Simulation summary

## ordered Mg0.4Zn0.6S0.8Se0.2 (I-4m2)
MACE-MPA-0+D3(BJ) (machine-learned potential) results
volume of the unit cell (20 atoms): 426.7 Å³

## PtCuZn3 (C2/c)
GGA-PBEsol results
cell volume (20 atoms): 266.2 Å³

## SiSe2 (I-42d)
GGA-PBE results
volume of the conventional unit cell: 329.7 Å³
number of atoms in the cell: 12
volume per atom: 27.48 Å³

## GaNbS4 (R-3m)
GGA-PBEsol results
conventional cell volume (hexagonal axes, 18 atoms): 335.7 Å³

## InGaS2 (R3m)
PBE+D3 results
unit cell volume (hexagonal axes): 290.2 Å³
number of formula units Z: 3
volume per atom: 24.18 Å³

## YbCmS3 (Cmcm)
r2SCAN meta-GGA results
cell volume (20 atoms): 458.2 Å³

## KAuTe (P63/mmc)
r2SCAN+rVV10 results
unit cell volume: 182.0 Å³
number of formula units Z: 2
volume per atom: 30.33 Å³

## Sc2NbSi2 (P4/mbm)
r2SCAN meta-GGA results
volume of the unit cell: 179.5 Å³
number of formula units Z: 2
volume per atom: 17.95 Å³